Simulation summary

With r2SCAN meta-GGA, we obtain for Ga4Se3S5 (P1) (+2.4% biaxial strain in the (001) plane) a longest Ga–neighbour distance in the first coordination sphere of 2.485 Å and an εzz (z normal to the (001) plane) of -2.593 %.
Calculations on InGa5Al2P2As6 (#42) (biaxially strained by -1.5% in the (001) plane) with r2SCAN meta-GGA yield a longest Ga–neighbour distance in the first coordination sphere of 2.443 Å and an εzz (z normal to the (001) plane) of 1.373 %.